DFT results

* TaNSe [R-3m], at 300 K: r²SCAN+rVV10 frequency below which heat is carried in 100 nm grains (50%) 101 cm-1, frequency below which heat is carried in 100 nm grains (90%) 173 cm-1
* Ba$_{2}$CuO$_{2}$Cl [R-3m], at 300 K: r²SCAN frequency below which heat is carried in 100 nm grains (50%) 58 cm-1, frequency below which heat is carried in 100 nm grains (90%) 115 cm-1
* Ca$_{2}$Mg$_{2}$CuP$_{3}$ [P6$_{3}$/mmc], at 300 K: r²SCAN frequency below which heat is carried in 100 nm grains (50%) 103 cm-1, frequency below which heat is carried in 100 nm grains (90%) 211 cm-1
* MgGeP2 [P-4m2], at 600 K: r²SCAN frequency below which heat is carried in 100 nm grains (50%) 93 cm-1, frequency below which heat is carried in 100 nm grains (90%) 176 cm-1
* CaTm$_{2}$S$_{4}$ [Pnma], at 600 K: r²SCAN frequency below which heat is carried in 100 nm grains (50%) 54 cm-1, frequency below which heat is carried in 100 nm grains (90%) 140 cm-1
* tetragonal DyPS₄ [I4₁/acd], T = 300 K: r²SCAN frequency below which heat is carried in 100 nm grains (50%) 37 cm-1, frequency below which heat is carried in 100 nm grains (90%) 93 cm-1
* Na$_{2}$Ti$_{3}$Cl$_{8}$ [C2/m], at 300 K: r²SCAN+U frequency below which heat is carried in 100 nm grains (50%) 49 cm-1, frequency below which heat is carried in 100 nm grains (90%) 132 cm-1
* CrVMoO$_{7}$ [P-1], at 600 K: r²SCAN+U frequency below which heat is carried in 100 nm grains (90%) 458 cm-1
* MgZnSnO$_{4}$ [Imma], at 600 K: r²SCAN frequency below which heat is carried in 100 nm grains (50%) 88 cm-1, frequency below which heat is carried in 100 nm grains (90%) 249 cm-1
* Sr$_{4}$As$_{2}$Te [Fd-3m], at 300 K: r²SCAN+rVV10 frequency below which heat is carried in 100 nm grains (50%) 46 cm-1, frequency below which heat is carried in 100 nm grains (90%) 99 cm-1
* La(CN2)F [P21/m], at 600 K: r²SCAN frequency below which heat is carried in 100 nm grains (50%) 63 cm-1, frequency below which heat is carried in 100 nm grains (90%) 243 cm-1
* Y3BiO7 [P-1], at 300 K: r²SCAN frequency below which heat is carried in 100 nm grains (50%) 63 cm-1, frequency below which heat is carried in 100 nm grains (90%) 243 cm-1
* ZrSe$_{2}$S [P2$_{1}$/m], at 600 K: r²SCAN+rVV10 frequency below which heat is carried in 100 nm grains (50%) 58 cm-1, frequency below which heat is carried in 100 nm grains (90%) 134 cm-1
* LaMn$_{2}$O$_{5}$ [Pbam], at 600 K: r²SCAN+U frequency below which heat is carried in 100 nm grains (50%) 76 cm-1, frequency below which heat is carried in 100 nm grains (90%) 260 cm-1
* MgZnS$_{2}$ [Pmn2$_{1}$], at 600 K: r²SCAN frequency below which heat is carried in 100 nm grains (50%) 72 cm-1, frequency below which heat is carried in 100 nm grains (90%) 149 cm-1
* LaPtO$_{3}$ [Pbcm], at 600 K: r²SCAN frequency below which heat is carried in 100 nm grains (50%) 63 cm-1, frequency below which heat is carried in 100 nm grains (90%) 303 cm-1